DFT results

Al2BeSiN4 [I-4, tetragonal]
functional: HSE06+D3
formation energy: -1.46 eV/atom

film of PbS(100) on Ag2BaS2(10-11)
functional: r²SCAN+rVV10 with HSE06 band edges
valence offset (film less substrate): 0.71 eV

NaCO2Cl [C2/m, monoclinic]
functional: DFT-r2SCAN
electrons per atom (filled shells, C 2p): 1.7
band centre from the valence band top (filled shells, C 2p): -6.65 eV
electrons per atom (filled shells, O 2p): 4.5
band centre from the valence band top (filled shells, O 2p): -5.21 eV
electrons per atom (filled shells, Cl 3p): 5.8
band centre from the valence band top (filled shells, Cl 3p): -0.48 eV

titanium vanadium sulfide (Ti4VS8) [R-3m, rhombohedral]
functional: DFT-r2SCAN
bulk modulus: 62 GPa

Rb2MoOF5 [I4mm]
functional: r²SCAN+U
mean Bader basin volume (Rb): 25.8 Å³
mean Bader basin volume (Mo): 9.2 Å³
mean Bader basin volume (O): 17.6 Å³
mean Bader basin volume (F): 16.6 Å³

titanium niobium oxide (TiNbO4) [I4_1md, tetragonal]
functional: r²SCAN+U
formation energy: -3.11 eV/atom

Hf-Zn-Ga compound Hf2ZnGa5 [Cmmm, orthorhombic]
functional: DFT-PBEsol
volume: 16.5 Å³/atom

baddeleyite (zirconium(IV) oxide), Ta replacing Zr paired with Ga replacing Zr
functional: DFT-HSE06
remark: the host may rearrange around Ga_Zr–Ta_Zr(+2)
transition level above valence band (+2/+1): 0.37 eV
transition level below conduction band (+2/+1): 4.84 eV

manganese vanadium oxide (MnVO4) [Cmcm, orthorhombic]
functional: r²SCAN+U
energy above hull: 19 meV/atom
density: 3.92 g/cm³

L-SbOF [Pnma], O vacancy, in the growth that favours it most
functional: r²SCAN+rVV10 with HSE06 band edges
remark: further charges may be stable
formation energy with Fermi level at valence band top (charge +2): -2.61 eV
formation energy with Fermi level at valence band top (charge +1): 0.20 eV
formation energy with Fermi level at valence band top (charge 0): 2.00 eV

Ca3SeO10Te2 [P2_1, monoclinic]
functional: DFT-r2SCAN
elastic constant (C11): 54.7 GPa
elastic constant (C12): 21.8 GPa
elastic constant (C13): 35.6 GPa
elastic constant (C22): 114 GPa
elastic constant (C23): 38.2 GPa
elastic constant (C33): 99.7 GPa

MnAl2 [P4/mmm]
functional: r²SCAN+SOC
density of states within about 0.2 eV of the Fermi level: 0.452 states/eV per atom
largest spin moment on one atom: 2.260 μB
largest orbital moment on one atom, in size: 0.004 μB

C2H6N10O2 [P-1, triclinic]
functional: DD-r²SCANH
theoretical band gap: 6.42 eV

iron diantimonide (FeSb2) [Pnnm, orthorhombic]
functional: DFT-r2SCAN
states at the Fermi level: 0.20 per eV per atom

sodium calcium plutonium oxide (Na2CaPuO4) [P2/m, monoclinic]
functional: r²SCAN+U
sizes of spin moments (with spin-orbit coupling, Pu): 3.37 μB

Ge7Si25 [P1, triclinic]
functional: DFT-r2SCAN
remark: signs depend on the cell's orientation
piezoelectric strain coefficient (d21): 0.0 pC/N
piezoelectric strain coefficient (d22): 0.0 pC/N
piezoelectric strain coefficient (d23): 0.0 pC/N
piezoelectric strain coefficient (d24): 0.0 pC/N
piezoelectric strain coefficient (d25): 0.0 pC/N
piezoelectric strain coefficient (d26): 0.0 pC/N